Calculations on W3Cr5 [P4/mmm, No. 123] with optB88-vdW yield a volume of the conventional unit cell (8 atoms) of 106.2 Å³. With SCAN, we obtain for Ta [Im-3m] a unit cell volume of 35.24 Å³ and a number of atoms in the cell of 2. With r2SCAN meta-GGA, we obtain for Mn2SeSO8 [Amm2, No. 38] a cell volume of 301.5 Å³, a number of formula units Z of 2 and a volume per atom of 12.56 Å³. Calculations on Sc5Zr5Sb6 [Amm2, No. 38] with r2SCAN meta-GGA yield a unit cell volume of 730.2 Å³ and a number of atoms in the cell of 32.